With an optimally tuned hybrid (PBE-based, with a spin-orbit correction), we obtain for BaS2 (barium disulfide) (I4/mcm, No. 140) a calculated excess of the least direct gap over the band gap, by the optimally tuned hybrid of 0.34 eV.